Calculated properties

Formula & Symmetry & Theory & Energy offset between the first and second valence bands [eV] \\
\hline
CdZn4Te5 & P3m1 & r2SCAN+rVV10 & 0.00 \\
K2Mg2SeS2 & C2/m & r2SCAN+rVV10 & 0.80 \\